First-principles data

Tl2AgAsCl6 [I4/m] / r2SCAN+rVV10 / energy separation between the two highest valence bands: 0.85 eV
SrVHTeO6 [P21/c] / r²SCAN / energy separation between the two highest valence bands: 0.00 eV
CsSrDyBr6 [P-31c] / r2SCAN+rVV10 / energy separation between the two highest valence bands: 0.00 eV
Y2GeO5 [C2/c] / r²SCAN / energy separation between the two highest valence bands: 0.10 eV
ordered InBr0.2Cl0.8 [I4/m] / r2SCAN+rVV10 / energy separation between the two highest valence bands: 0.88 eV
α-Cs3Sb2Cl9 [P-3m1] / r2SCAN+rVV10 / energy separation between the two highest valence bands: 1.96 eV
PtAlTaO6 [P4_2nm] / r²SCAN / energy separation between the two highest valence bands: 0.00 eV
Y(SO4)(OH) (yttrium hydroxysulfate) [P2_1/c] / r²SCAN / energy separation between the two highest valence bands: 0.00 eV
C16H15NO3S2 [P-1] / r2SCAN+rVV10 / energy separation between the two highest valence bands: 0.03 eV
SrLa4Si3O13 [P63] / r²SCAN / energy separation between the two highest valence bands: 0.20 eV
MgAl2O4 (magnesium aluminate) [Imma] / r²SCAN / energy separation between the two highest valence bands: 0.10 eV
C13H12N4O [P2_1] / r2SCAN+rVV10 / energy separation between the two highest valence bands: 0.00 eV
Na3AuO2 [Ibam] / r²SCAN / energy separation between the two highest valence bands: 0.83 eV
C30H44N2O4 [P-1] / r2SCAN+rVV10 / energy separation between the two highest valence bands: 0.61 eV
K6HBr3Cl2 [C2/m] / r2SCAN+rVV10 / energy separation between the two highest valence bands: 1.19 eV
Al2BiSb [I-42d] / r2SCAN+rVV10 / energy separation between the two highest valence bands: 0.00 eV